DFT results

We ran r2SCAN on Ni₅Co₄Ge [Cmmm] (remark: the magnetic order is undecided) and found that its magnetic moment is 9.69 μB per formula unit.

When Ni₃Mg₂Si Laves phase is calculated with r2SCAN+rVV10, the total spin moment is 0.00 μB per formula unit.